Formula  Space group  Case  Method  Remark  Formation energy from the elements [eV atom⁻¹]
Zn4SSe2Te  I-42m  -  r²SCAN  -  -0.79
W4Si3  P6/mmm, hexagonal  -  r²SCAN  -  0.16
KSrCrO4  Pnma, orthorhombic  -  r2SCAN+U  -  -2.45
YNiF6  P-1, triclinic  -  r2SCAN+U  -  -3.10
NiCoGeO4  Fd-3m, cubic  disordered solid solution  r2SCAN+U  -  -1.58
Zr2Mn3Si  P63/mmc, hexagonal  -  r²SCAN  -  -0.40
SrZrNi2  P4/mmm, tetragonal  -  GGA-PBEsol  -  -0.17
AgCdInPo3  Cm, monoclinic  -  r²SCAN  -  -0.25
YMnO3  P63cm  -  r2SCAN+D4  -  -3.08
BaNi2P4  I4/mmm, tetragonal  -  LAK  doubtful: it includes the strain energy of another functional's geometry  -0.64
Ti2Mo4ZnSnC4  P-6m2, hexagonal  -  r²SCAN  -  -0.36
Sc4AgAu2Zn  R-3m, rhombohedral  -  r²SCAN  -  -0.61
K3Ac3HfS8  R-3m  -  r2SCAN+rVV10  -  -2.09
TaW3Te8  P-6m2, hexagonal  -  LDA  doubtful: it includes the strain energy of another functional's geometry  -0.15
Rb3Tl3ZnCl8  R-3m, rhombohedral  -  r2SCAN+rVV10  -  -1.64
Sc7Ga2Te2  Imm2, orthorhombic  -  GGA-PBEsol  -  -0.75